Calculated properties

compound; space group; case; method; remark; result; experiment
orthorhombic cupric selenide; -; -; r2SCAN+rVV10; -; energy of formation -0.11 eV per atom; formation enthalpy -36.8 kJ/mol (β, 298 K)
Cu2AgPS4; Pmn2_1, #31; V_Cu defect, under the most favorable growth conditions for the defect; r2SCAN with HSE06 band edges; -; formation energy with Fermi level in mid gap -0.70 eV; -
AlCuW; P3_112, #151; -; SevenNet-l3i5 (machine-learned potential); -; "elastic constant C44 45.89 GPa; Poisson's ratio (Hill average) 0.419; longitudinal speed of sound in a polycrystal 4.719 km/s; transverse speed of sound in a polycrystal 1.758 km/s; elastic Debye temperature 244.3 K"; -
Cu6InGa; Pmm2; -; r2SCAN; -; "electrons per atom (filled shells, Ga 4s) 1.4; band centre from the Fermi level (filled shells, Ga 4s) -7.12 eV; electrons per atom (filled shells, Ga 4p) 2.9; band centre from the Fermi level (filled shells, Ga 4p) -3.85 eV"; -
C8H19NO8; P-1; -; r2SCAN+rVV10; -; "electron density of states mass 8.6 m_e; effective density of conduction states at 300 K 6.4e+20 per cm³; distance to the next conduction band 0.03 eV; hole density of states mass 20 m_e; effective density of valence states at 300 K 2.3e+21 per cm³; distance to the next valence band 0.00 eV"; -
4H-stannic sulfide; P6_3mc, #186; Ga_Sn defect; r2SCAN+rVV10 with HSE06 band edges; -; "transition level above valence band (0/-1) 0.76 eV; transition level below conduction band (0/-1) 1.40 eV"; -
Al2Cu4Y3; C2/m, #12; -; r2SCAN; -; "unscreened plasma energy of free electrons 3.79 eV; least unscreened plasma energy over polarisations 2.96 eV; lowest plasmon 13.32 eV; plasmonic quality −ε1/ε2 at 633 nm 0.80; sunlight absorbed by an opaque piece 36 %; daylight through a 10 nm film 39 %"; -
V2Lu2O7; P1, #1; -; r2SCAN+U; -; "other spins edge below the valence band top 2.58 eV; other spins edge above the conduction band bottom 0.69 eV"; -
BiTi2YO6; I4mm, #107; -; PBEsol; -; net moment 0.17 μB per atom; -
TaZr2Mg; Cmmm, #65; -; r2SCAN; -; "states at Fermi level with spin-orbit coupling 0.77 per eV per atom; cohesive energy with spin-orbit coupling 5.02 eV/atom"; -
SnW4V4; Imm2, #44; at 4 GPa; r2SCAN; -; "longest distance from Sn to its first shell of neighbours 3.260 Å; change in volume -1.736 %"; -
PuCoPb2O6; C2/m, #12; -; r2SCAN+U; -; mean electron mass 5.80 electron masses; -
Mg6Al7; R-3m; -; r2SCAN; -; "plasma frequency 6.50 eV; rms Fermi velocity 9.18 ×10⁵ m/s; resistivity times mean free path 11.4 ×10⁻¹⁶ Ω m²; lowest plasma frequency 5.35 eV; highest plasma frequency 7.01 eV; resistivity times mean free path along best axis 10.1 ×10⁻¹⁶ Ω m²"; -
Al2BC; P3m1, #156; -; r2SCAN; -; net moment 0.00 μB per atom; -
Ga5Pd3La2; Ibam, #72; -; r2SCAN; -; volume 19.5 Å³ per atom; -
SnIn2MgAs4; P1, #1; -; r2SCAN; -; "hole mass (harmonic mean over directions) 0.094 m_e; energy relative to the I-42m order 6.477 meV/atom"; -
C19H16N2; P-1, #2; -; HSE06; -; computed band gap 3.08 eV; -
Ca5CuO6; C2/m; (10-1) surface, ending in O over Ca5CuO4, from the bulk band edges; r2SCAN; -; surface ionization energy 3.60 eV; -
Ga2Cu2ZrY; P-6m2, #187; -; r2SCAN; -; "mean Bader charge (Y) 1.70 e; mean Bader charge (Zr) 1.48 e; mean Bader charge (Cu) -0.81 e; mean Bader charge (Ga) -0.78 e"; -
C14H13Cl2NO4; P-1, #2; -; r2SCAN+rVV10; -; "electrons per atom (filled shells, C 2p) 2.6; band centre from the valence band top (filled shells, C 2p) -4.70 eV; electrons per atom (filled shells, H 1s) 0.7; band centre from the valence band top (filled shells, H 1s) -5.51 eV; electrons per atom (filled shells, O 2p) 4.5; band centre from the valence band top (filled shells, O 2p) -3.45 eV"; -
MgHgI2; R-3m; -; r2SCAN; -; volume 42.8 Å³ per atom; -
Ni5GaB2; Immm; -; r2SCAN; -; states at the Fermi level 0.41 per eV per atom; -
In3Ir2ZrHf2; Amm2, #38; -; r2SCAN; -; states at the Fermi level 0.31 per eV per atom; -
Al2Cu4La3; C2/m, #12; -; r2SCAN; -; "reflectance (450 nm) 52 %; reflectance (550 nm) 61 %; reflectance (633 nm) 64 %; reflectance (650 nm) 65 %"; -
C6H6IP; P2_1/m, #11; -; PET-OMat-S+D3(BJ) (machine-learned potential); -; volume 12.9 Å³ per atom; -
GaCo3Sc4; P4/mmm, #123; -; LDA; -; net moment 0.00 μB per atom; -
CoCaOTe; P6_3mc, #186; (10-10) facet; r2SCAN+rVV10; -; surface energy 0.51 J/m²; -
VCr2RaO6; Cmc2_1, #36; temperature: 300; Boltzmann equation in r2SCAN+U; -; "mean width of the phonons, as a share of their frequency, in r2SCAN+U at 300 K 1.3 %; share of the lattice thermal conductivity that is tunnelling between modes at 300 K by the Boltzmann equation in r2SCAN+U 4.01 %"; -
disodium tetrahydrogen orthotellurate (Na2H4TeO6); C2/c, #15; -; HSE06; -; "computed least direct gap 4.93 eV; computed band gap with spin-orbit coupling 4.93 eV; computed least direct gap with spin-orbit coupling 4.94 eV"; -
C17H18BrO2P; P-1, #2; -; r2SCAN+rVV10; -; "mean Bader basin volume (C) 11.0 Å³; mean Bader basin volume (H) 6.2 Å³; mean Bader basin volume (P) 5.0 Å³; mean Bader basin volume (O) 16.9 Å³; mean Bader basin volume (Br) 34.9 Å³"; -
Ti2N2O; Cmc2_1, #36; -; OFR2; -; energy of formation -1.99 eV per atom; -
TiAl3(001) [I4/mmm]/AgYTe2(100) [P-42_1m]; -; -; r2SCAN+rVV10 with HSE06 band edges; this method failed a lab check: a barrier's change between two metals on one substrate; "electron barrier 0.97 eV; hole barrier 0.47 eV"; -